Simulation summary

Calculations on YSb3S6 (P21/m) with r2SCAN and r2SCAN+rVV10 yield a highest polar longitudinal frequency of 361 cm-1.

With r2SCAN, we obtain for CuBC4N4 (P-43m) a highest polar longitudinal frequency of 2291 cm-1.